Calculated properties

When TiV2Mo2 (Cmcm, no. 63) is calculated with r2SCAN, the mean Bader charge (Ti) is 1.06 e, the mean Bader charge (V) is 0.41 e and the mean Bader charge (Mo) is -0.94 e.

When a (100)-oriented surface of platinum digermanide (Pnnm, no. 58) is calculated with r2SCAN, the work function is 4.65 eV.

We ran r2SCAN on BaBiPtO6 (P312, no. 149) and found that its rms displacement at 298 K (Ba, c) is 0.089 Å, its rms displacement at 298 K (Ba, perpendicular to c) is 0.113 Å, its rms displacement at 298 K (Bi, c) is 0.099 Å, its rms displacement at 298 K (Bi, perpendicular to c) is 0.084 Å, its rms displacement at 298 K (Pt, c) is 0.091 Å and its rms displacement at 298 K (Pt, perpendicular to c) is 0.080 Å.

We ran r2SCAN on TiTaPt6 (P4/mmm, no. 123) and found that its largest spin moment within a sphere is 0.51 μB.

We ran r²SCAN with HSE06 band edges on a missing oxygen atom (VO) in Rh2O3(II)-type aluminum(III) oxide (4c position, (x, y, z) = (0, 0.95, 0.25), growth chemical potentials minimizing the defect's E_form) (remark: further charges may be stable) and found that its formation energy with Fermi level at valence band top (charge +2) is -6.68 eV, its formation energy with Fermi level at valence band top (charge +1) is -2.55 eV and its formation energy with Fermi level at valence band top (charge 0) is 1.86 eV.

When hole carriers in Y3TaO7 (P-1, no. 2) is calculated with HSE06 + spin-orbit coupling, the Seebeck coefficient at 900 K (doping 1e+18 per cm³) is 824 μV/K, the Seebeck coefficient at 900 K (doping 1e+19 per cm³) is 626 μV/K, the Seebeck coefficient at 900 K (doping 1e+20 per cm³) is 428 μV/K and the Seebeck coefficient at 900 K (doping 1e+21 per cm³) is 232 μV/K.

We ran r2SCAN on Hf2V3Mn (R-3m, no. 166) and found that its log moment slope with log volume is 2.82.

When TlAuI2Br6 (P-1, no. 2) is calculated with r²SCAN+rVV10, the field gradient Vzz (Tl) is -6.95 ×10²¹ V/m², the field gradient Vzz (I) is 165 ×10²¹ V/m², the field gradient's asymmetry (I) is 0.06, the quadrupole coupling size (I) is 2751 MHz and the highest NQR line (I) is 825 MHz.

We ran r2SCAN on La2PdGe (Amm2, no. 38) and found that its energy of formation is -0.90 eV/atom.

When a (110)-oriented surface of BaCu2S2 (I4/mmm, no. 139) is calculated with r2SCAN, the surface energy is 0.51 J/m2.

We ran r2SCAN on Mn5Pd (Cmmm, no. 65) and found that its density is 7.24 g/cm³, its energy above competing phases is 17 meV/atom, its cohesive energy is 3.54 eV/atom and its states at Fermi level is 0.68 per eV per atom.

When PbLa2SnO6 (R3, no. 146) is calculated with PBEsol+D3(BJ) (remark: doubtful: it includes the strain energy of another functional's geometry), the energy of formation is -2.53 eV/atom.